According to DD-RSH-CAM with spin-orbit coupling, Y3O3BrCl2 (space group Cmme, No. 67) has a calculated Eg^dir − Eg (DD-RSH-CAM) of 0.00 eV.
At the DD-RSH-CAM with spin-orbit coupling level, In2GaAlP4 (space group I-4) shows a calculated Eg^dir − Eg (DD-RSH-CAM) of 0.00 eV.
At the DD-RSH-CAM with spin-orbit coupling level, NaH3SSe (space group Cc, No. 9) shows a calculated Eg^dir − Eg (DD-RSH-CAM) of 0.00 eV.
At the DD-RSH-CAM with spin-orbit coupling level, Zn2CaP2 (space group P-3m1, No. 164) shows a calculated Eg^dir − Eg (DD-RSH-CAM) of 0.53 eV.
According to DD-RSH-CAM, MgH5B (space group I2_12_12_1, No. 24) has a calculated Eg^dir − Eg (DD-RSH-CAM) of 0.64 eV.